Calculated properties

- Ir4Mn (I4/m, no. 87): DFT-LDA (remark: not the ground state) total magnetic moment per formula unit 2.15 μB
- CaFe4Sb12 (Im-3): DFT (PBE) magnetic moment 1.99 μB/formula unit